Simulation summary

amorphous Si54H46 at 1.643 g/cm³
functional: r2SCAN+rVV10
remark: a learned potential made the glass
Young's modulus: 36.791 GPa
⟨CN⟩: 3.987
mean bond distance: 2.347 Å
E_form: 0.149 eV/atom
calculated pressure: 0.051 GPa